rev-vdW-DF2 gives AgSrAs in P6<sub>3</sub>/mmc a magnetic moment per formula unit of 0.00 μB.
r2SCAN predicts that Ga<sub>2</sub>Ge<sub>2</sub>O<sub>7</sub> in C2/c has a total spin moment per formula unit of 0.00 μB.
r2SCAN gives Cs2HfWB2O9 in Pna21 a magnetic moment of 0.00 μB/formula unit.
r2SCAN+U gives Sr2MnFeO6 in R3m a total moment μ<sub>tot</sub> of 4.0 μB per formula unit.